crystal; space group; system; method; defect formation energy at mid-gap [eV]
Cd2MgSe2S; Cmc21; interstitial hydrogen (H_i), defect formation energy minimized over growth conditions; r2SCAN+rVV10 with HSE06 band edges; 1.51